r2SCAN meta-GGA run on MgPd3As [C2/m, no. 12] finished: stiffness coefficient c11 = 185 GPa, stiffness coefficient c12 = 111 GPa, stiffness coefficient c13 = 87.4 GPa, stiffness coefficient c22 = 169 GPa, stiffness coefficient c23 = 102 GPa, stiffness coefficient c33 = 160 GPa
r2SCAN meta-GGA run on Ti4PdCu [Cmmm, no. 65] finished: stiffness coefficient c44 = 82.5 GPa, stiffness coefficient c55 = 83.9 GPa, stiffness coefficient c66 = 82.6 GPa
r2SCAN+rVV10 run on C4H14CdCl4N2 [P21/c, no. 14] finished: stiffness coefficient c46 = -2.7 GPa
r2SCAN meta-GGA run on Pd5SiSb [P4/mmm, no. 123] finished: stiffness coefficient c11 = 228 GPa, stiffness coefficient c12 = 162 GPa, stiffness coefficient c13 = 125 GPa, stiffness coefficient c33 = 234 GPa, stiffness coefficient c44 = 47.5 GPa, stiffness coefficient c66 = 87.8 GPa